DFT results

AlZrMg in P6̄2m
functional: DFT-r2SCAN
K0: 86 GPa